## omega-RuCu2Al7
r2SCAN meta-GGA results
cell volume V (40 atoms): 603.2 Å³

## MgGe2WO5 (P3m1)
rVV10 results
unit-cell volume (Z = 1): 130.3 Å³

## ordered Sn0.25Si0.25Ge0.5 (Pmm2)
AM05 results
conventional cell volume: 100.6 Å³
number of atoms in the cell: 4
volume per atom: 25.14 Å³

## Cd3Zn2Se4Te (R3m)
r2SCAN+rVV10 results
unit cell volume (hexagonal axes): 812.5 Å³
number of formula units Z: 3
volume per atom: 27.08 Å³